Nb (space group Im-3m), +1.6% biaxial strain in the (110) plane; rev-vdW-DF2; reflectivity at 589 nm 57.01 %; real part of the complex refractive index at 589 nm 3.268; optical constant k at λ = 589 nm 3.491; real part of the complex refractive index at 193 nm 0.689; optical constant k at λ = 193 nm 2.726; vs measured: unstrained Nb (Im-3m): refractive index 2.36 (at 751 nm)
RuIrNi4Al2C (space group P4/mmm), 2 + 2 superlattice; DFT (r2SCAN); reflectivity at 589 nm 58.26 %; real part of the complex refractive index at 589 nm 2.610; optical constant k at λ = 589 nm 3.462; real part of the complex refractive index at 193 nm 2.080; optical constant k at λ = 193 nm 1.782
tetragonal Al2 Ru1 (space group I4/mmm), Pd substituting for Al, on 1 of 18 sublattice sites; DFT (PBEsol); reflectivity at 589 nm 45.46 %; real part of the complex refractive index at 589 nm 4.390; optical constant k at λ = 589 nm 1.773; real part of the complex refractive index at 193 nm 2.040; optical constant k at λ = 193 nm 2.549